Calculated properties

Task: estimate the r2SCAN meta-GGA result for tetragonal PuRh<sub>2</sub>Si<sub>2</sub> (I4/mmm, no. 139).
Answer: modulus of the Pu atomic spin moment with SO coupling 4.67 Bohr magnetons

Task: estimate the r2SCAN meta-GGA result for monoclinic PbCr<sub>5</sub>Se<sub>8</sub> (C2/m, no. 12).
Answer: modulus of the Cr atomic spin moment with SO coupling 2.95 Bohr magnetons and net μ<sub>spin</sub> (SOC) 15.29 μB per formula unit

Task: estimate the r2SCAN meta-GGA result for Na3Pu2ZrS6 (C2/m).
Answer: modulus of the Pu atomic spin moment with SO coupling 4.66 Bohr magnetons, modulus of the Zr atomic spin moment with SO coupling 0.28 Bohr magnetons and net μ<sub>spin</sub> (SOC) 10.68 μB per formula unit

Q: What does r2SCAN meta-GGA give for tetragonal UIr<sub>2</sub>Ge<sub>2</sub> (P4/nmm, no. 129)?
A: The modulus of the U atomic spin moment with SO coupling is 2.12 Bohr magnetons.

Q: What does r2SCAN meta-GGA give for tetragonal TaCo<sub>2</sub>Cu (P4/mmm, no. 123)?
A: The modulus of the Co atomic spin moment with SO coupling is 0.52 Bohr magnetons.

Q: What does r2SCAN meta-GGA give for hexagonal WCrRh<sub>6</sub> (P-6m2, no. 187)?
A: The modulus of the Cr atomic spin moment with SO coupling is 2.67 Bohr magnetons.

Task: estimate the r2SCAN meta-GGA result for orthorhombic Sc<sub>2</sub>Ni<sub>3</sub>Pt<sub>3</sub> (Pmmm, no. 47).
Answer: modulus of the Ni atomic spin moment with SO coupling 0.46 Bohr magnetons and net μ<sub>spin</sub> (SOC) 1.20 μB per formula unit

Q: What does r2SCAN meta-GGA give for monoclinic Fe<sub>2</sub>Pt<sub>8</sub>Au (C2/m, no. 12)?
A: The modulus of the Fe atomic spin moment with SO coupling is 3.46 Bohr magnetons, the modulus of the Pt atomic spin moment with SO coupling is 0.28 Bohr magnetons and the net μ<sub>spin</sub> (SOC) is 8.98 μB per formula unit.

Q: What does r2SCAN meta-GGA give for monoclinic CsIr(PO<sub>4</sub>)<sub>2</sub> (C2/m, no. 12)?
A: The modulus of the Ir atomic spin moment with SO coupling is 0.61 Bohr magnetons.

Task: estimate the r2SCAN+rVV10 result for trigonal Cs<sub>2</sub>CmBr<sub>6</sub> (P-3m1, no. 164).
Answer: magnitude of the Cm spin magnetic moment with spin-orbit coupling 6.34 Bohr magnetons and net μ<sub>spin</sub> (SOC) 5.93 μB per formula unit

Q: What does r2SCAN meta-GGA give for hexagonal Hf<sub>6</sub>FeBi<sub>2</sub> (P-62m, no. 189)?
A: The modulus of the Fe atomic spin moment with SO coupling is 1.74 Bohr magnetons.

Task: estimate the r2SCAN meta-GGA result for NiPt9In2 (P4/mmm).
Answer: modulus of the Ni atomic spin moment with SO coupling 1.16 Bohr magnetons

Q: What does r2SCAN+rVV10 give for Hg2RhV2S6 (C2/m)?
A: The modulus of the V atomic spin moment with SO coupling is 0.95 Bohr magnetons and the net μ<sub>spin</sub> (SOC) is 1.67 μB per formula unit.

Q: What does r2SCAN meta-GGA give for CaLa2BiO6 (R3)?
A: The modulus of the O atomic spin moment with SO coupling is 0.12 Bohr magnetons.

Q: What does r2SCAN+U give for rhombohedral K<sub>2</sub>NpW<sub>3</sub>O<sub>12</sub> (R-3m, no. 166)?
A: The modulus of the Np atomic spin moment with SO coupling is 2.44 Bohr magnetons.

Q: What does r2SCAN+rVV10 give for CmSbBr6 (C2)?
A: The magnitude of the Cm spin magnetic moment with spin-orbit coupling is 6.58 Bohr magnetons and the net μ<sub>spin</sub> (SOC) is 6.84 μB per formula unit.

Q: What does r2SCAN meta-GGA give for trigonal Cs<sub>3</sub>GdSb<sub>2</sub>O<sub>6</sub> (P-3m1, no. 164)?
A: The modulus of the Gd atomic spin moment with SO coupling is 6.84 Bohr magnetons and the net μ<sub>spin</sub> (SOC) is 6.97 μB per formula unit.

Q: What does r2SCAN meta-GGA give for TiCrIr2B2 (#189)?
A: The modulus of the Cr atomic spin moment with SO coupling is 1.89 Bohr magnetons and the net μ<sub>spin</sub> (SOC) is 0.70 μB per formula unit.

Task: estimate the r2SCAN meta-GGA result for A15 Cr<sub>3</sub>Ir.
Answer: modulus of the Cr atomic spin moment with SO coupling 2.04 Bohr magnetons

Q: What does r2SCAN+U give for orthorhombic K<sub>3</sub>WF<sub>8</sub> (Cmc2<sub>1</sub>, no. 36)?
A: The modulus of the W atomic spin moment with SO coupling is 0.48 Bohr magnetons and the net μ<sub>spin</sub> (SOC) is 0.99 μB per formula unit.

Q: What does r2SCAN meta-GGA give for tetragonal CeIrSi<sub>3</sub> (I4mm, no. 107)?
A: The modulus of the Ce atomic spin moment with SO coupling is 0.79 Bohr magnetons.

Q: What does r2SCAN+rVV10 give for monoclinic NaLiNpSe<sub>3</sub> (P2<sub>1</sub>/m, no. 11)?
A: The modulus of the Np atomic spin moment with SO coupling is 2.83 Bohr magnetons.

Task: estimate the r2SCAN+U result for CeUO4 (R-3m).
Answer: modulus of the Ce atomic spin moment with SO coupling 0.84 Bohr magnetons and modulus of the U atomic spin moment with SO coupling 0.87 Bohr magnetons

Q: What does r2SCAN meta-GGA give for orthorhombic BiIn<sub>2</sub>IrO<sub>8</sub> (Cmmm, no. 65)?
A: The modulus of the Ir atomic spin moment with SO coupling is 0.74 Bohr magnetons.